When A15 Nb3Ir (at T = 600 K) is calculated with r²SCAN (remark: metallic, and in good metals electrons carry most of the heat; by r2SCAN, their part is 24 W/(m K) at 300 K; the lattice part leaves out scattering by electrons, so may be too high), the lattice thermal conductivity is 16 W/(m K), the isotopically pure lattice thermal conductivity is 16 W/(m K), the lattice thermal conductivity in 100 nm grains is 12 W/(m K), the lattice thermal diffusivity is 6.8 mm²/s, the isochoric heat capacity is 2.39 MJ/(m³ K) and the heat capacity weighted anharmonic linewidth percent of frequency is 0.50.
When Cd4Al6O12Te (I-43m, cubic) (at T = 600 K) is calculated with r²SCAN, the lattice thermal conductivity is 3.1 W/(m K), the isotopically pure lattice thermal conductivity is 3.3 W/(m K), the lattice thermal conductivity in 100 nm grains is 2.0 W/(m K), the lattice thermal diffusivity is 1.3 mm²/s, the isochoric heat capacity is 2.37 MJ/(m³ K) and the heat capacity weighted anharmonic linewidth percent of frequency is 3.1.
When Fe2BP3O12 (P63/m) (at 600 K) is calculated with r2SCAN+U, the lattice thermal conductivity is 2.8 W/(m K), the isotopically pure lattice thermal conductivity is 2.8 W/(m K), the lattice thermal conductivity in 100 nm grains is 2.3 W/(m K), the lattice thermal diffusivity is 0.93 mm²/s, the isochoric heat capacity is 3.01 MJ/(m³ K) and the heat capacity weighted anharmonic linewidth percent of frequency is 5.0.